monoclinic ZnMnCr$_2$F$_8$ (C2/m, #12) by r2SCAN+U → constant-volume heat capacity (Cv, 50 K) 52 J/(mol K), constant-volume heat capacity (Cv, 100 K) 133 J/(mol K), constant-volume heat capacity (Cv, 200 K) 223 J/(mol K), constant-volume heat capacity (Cv, 298 K) 258 J/(mol K), constant-volume heat capacity (Cv, 600 K) 288 J/(mol K), constant-volume heat capacity (Cv, 1000 K) 295 J/(mol K)
orthorhombic BaSrPt$_2$Sn$_4$ (Amm2, #38) by r2SCAN → energy above the hull (EAH) 20 meV/atom, cohesive energy E$_c$ 4.32 eV atom⁻¹, D(E$_F$) 0.36 per eV per atom, bare Sommerfeld coefficient 6.80 mJ/(mol K²), calculated density 8.54 g/cm^3, DFT+SOC formation energy -0.778 eV atom⁻¹